Calculated properties

Compound & Space group & Theory & Resistivity–mean free path product along the worst axis [×10⁻¹⁶ Ω m²] \\
\hline
Ba4Pt2Au & I-42d & r2SCAN meta-GGA & 35.3 \\
tetragonal Ir2 Mo1 Ta1 & I4/mmm & r2SCAN meta-GGA & 9.72 \\